Simulation summary

r2SCAN+rVV10 with HSE06 band edges run on TiSi2(010) (Cmcm) contact to cubic MgAl2O4(100) (remark: this method failed a lab check: a barrier's change between two metals on one substrate) finished: Schottky barrier Φ_n = 2.53 eV, Schottky barrier Φ_p = 4.74 eV
r2SCAN meta-GGA run on Y2AlS (Cmcm, orthorhombic) finished: C44 = 44.9 GPa, C55 = 83.4 GPa, C66 = 45.4 GPa